Calculated properties

r²SCAN+rVV10 gives C6H6AgNO3S [P21/c] a formation energy of -0.34 eV per atom. r²SCAN+rVV10 gives WV2Se6 [C2/m] a nearest neighbours (V–Se) of 2.44 Å and a nearest neighbours (W–Se) of 2.54 Å. GGA-PBEsol predicts that CsInBr3 [R-3] has a formation energy of -1.36 eV per atom. r²SCAN predicts that Fe5Si2S [P4/mmm] has a density of 6.50 g/cm³, an energy above competing phases of 272 meV/atom, a cohesive energy of 4.49 eV/atom and a states at Fermi level of 0.53 per eV per atom.